Simulation summary

r2SCAN+rVV10 run on C15 HfMo2 (111) on top of hexagonal Ta2GaC (0001) finished: work of separation per unit area = 6.24 J/m^2, smallest cross-interface atomic separation = 2.80 angstrom, interfacial contact potential = -0.34 eV
r2SCAN+rVV10 run on tetragonal FeF2 (001) on top of tetragonal HgCdTe2 (001) [zincblende (100)] finished: work of separation per unit area = 0.591 J/m^2, smallest cross-interface atomic separation = 2.76 angstrom, interfacial dipole = -0.361 eV
r2SCAN+rVV10 run on hexagonal Pd2Ge (10-10) on top of rhombohedral SrZrN2 (10-14) (remark: this method failed a lab check: work of separation) finished: work of separation per unit area = 1.93 J/m^2
r2SCAN+rVV10 run on cubic MgS (100) on top of rhombohedral GeTe (11-20), coincidence cell 2 finished: work of separation per unit area = 0.304 J/m^2, smallest cross-interface atomic separation = 3.16 angstrom, interfacial dipole = -0.0395 eV
r2SCAN+rVV10 run on cubic VH2 (111) on top of brownmillerite-type Ca2Al2O5 (110), coincidence cell 2 (remark: this method failed a lab check: work of separation) finished: work of separation per unit area = 0.914 J/m^2
r2SCAN+rVV10 run on cubic K2O (110) on top of tetragonal CuInSe2 (101) finished: work of separation per unit area = 0.978 J/m^2, smallest cross-interface atomic separation = 2.04 angstrom, interfacial dipole = -2.65 eV
r2SCAN+rVV10 run on cubic NaF (100) on top of cubic BaSnO3 (100) finished: work of separation per unit area = 0.751 J/m^2, smallest cross-interface atomic separation = 2.16 angstrom, interfacial dipole = -1.17 eV
r2SCAN+rVV10 run on cubic VN (100) on top of cubic ScN (100) (remark: this method failed a lab check: work of separation) finished: work of separation per unit area = 0.904 J/m^2